At the r²SCAN level, ordered NbW<sub>0.8</sub>Mo<sub>0.2</sub> (#123) shows an average Bader volume per Nb atom of 14.5 Å^3, an average Bader volume per W atom of 19.3 Å^3 and an average Bader volume per Mo atom of 18.1 Å^3.
At the r²SCAN+rVV10 level, Fr<sub>2</sub>ZrBr<sub>6</sub> (#225) shows an average Bader volume per Fr atom of 41.3 Å^3, an average Bader volume per Zr atom of 12.6 Å^3 and an average Bader volume per Br atom of 37.9 Å^3.
According to r²SCAN, PtCrSnO<sub>6</sub> (#102) has an average Bader volume per Pt atom of 12.2 Å^3, an average Bader volume per Cr atom of 7.1 Å^3, an average Bader volume per Sn atom of 9.7 Å^3 and an average Bader volume per O atom of 11.4 Å^3.
At the r²SCAN level, CaAgAl (#74) shows an average Bader volume per Ca atom of 14.6 Å^3, an average Bader volume per Ag atom of 27.4 Å^3 and an average Bader volume per Al atom of 21.4 Å^3.
According to r²SCAN+U, Fe<sub>2</sub>PaTiO<sub>6</sub> (#1) has an average Bader volume per Fe atom of 9.9 Å^3, an average Bader volume per Pa atom of 15.6 Å^3, an average Bader volume per Ti atom of 8.4 Å^3 and an average Bader volume per O atom of 12.9 Å^3.
According to r²SCAN+rVV10, Cs<sub>2</sub>Li<sub>12</sub>Te<sub>7</sub> (#147) has an average Bader volume per Cs atom of 36.0 Å^3, an average Bader volume per Li atom of 4.2 Å^3 and an average Bader volume per Te atom of 57.4 Å^3.
According to r²SCAN+rVV10, Ra(OH)At·4H<sub>2</sub>O (#2) has an average Bader volume per Ra atom of 27.9 Å^3, an average Bader volume per O atom of 17.9 Å^3, an average Bader volume per H atom of 2.4 Å^3 and an average Bader volume per At atom of 58.5 Å^3.
According to r²SCAN, Ba2NiIrGa6 (R-3m) has an average Bader volume per Ba atom of 26.9 Å^3, an average Bader volume per Ni atom of 17.2 Å^3, an average Bader volume per Ir atom of 25.1 Å^3 and an average Bader volume per Ga atom of 19.8 Å^3.
At the r²SCAN+rVV10 level, PbSn3S4 (Pm) shows an average Bader volume per Pb atom of 23.7 Å^3, an average Bader volume per Sn atom of 22.4 Å^3 and an average Bader volume per S atom of 26.4 Å^3.
According to r²SCAN+U, Ba<sub>2</sub>NpO<sub>5</sub> (#15) has an average Bader volume per Ba atom of 25.0 Å^3, an average Bader volume per Np atom of 14.4 Å^3 and an average Bader volume per O atom of 16.0 Å^3.
According to r²SCAN, Zr<sub>3</sub>RhGa<sub>3</sub> (#63) has an average Bader volume per Zr atom of 16.0 Å^3, an average Bader volume per Rh atom of 21.6 Å^3 and an average Bader volume per Ga atom of 19.1 Å^3.
At the r²SCAN level, Y2ZnO4 (Fd-3m) shows an average Bader volume per Y atom of 12.1 Å^3, an average Bader volume per Zn atom of 12.6 Å^3 and an average Bader volume per O atom of 15.6 Å^3.